Simulation summary

At the DFT-r2SCAN level, the strontium silver oxide SrAg2O4 [I4_1/a] shows a unit cell volume (Z = 4) of 384.7 Å³ and a volume per atom of 13.74 Å³.